Calculated properties

r²SCAN+rVV10 gives Sr2Zn2Bi3 in C2/m a hull distance of 32 meV atom⁻¹, an E_coh of 2.73 eV/atom, a N(EF) of 0.03 per eV per atom, a γ_bare of 0.56 mJ/(mol K²), a density of 7.31 g/cm^3 and a formation enthalpy with spin-orbit coupling of -0.587 eV/atom.
r2SCAN predicts that orthorhombic intermetallic La2NiIrZn4 in Amm2, No. 38 has a hull distance of 10 meV atom⁻¹, an E_coh of 3.67 eV/atom, a N(EF) of 0.46 per eV per atom, a γ_bare of 8.72 mJ/(mol K²), a density of 8.56 g/cm^3 and a formation enthalpy with spin-orbit coupling of -0.475 eV/atom.